Simulation summary

At the r2SCAN level, orthorhombic SrSn (Cmcm, #63) shows a SC transition temperature (mu star = 0.10) of 0.00 K and a SC transition temperature (mu star = 0.16) of 0.00 K.
According to PBEsol + SOC, Th3P4-type La3Te4 has a SC transition temperature (mu star = 0.10) of 3.3 K and a SC transition temperature (mu star = 0.16) of 1.6 K.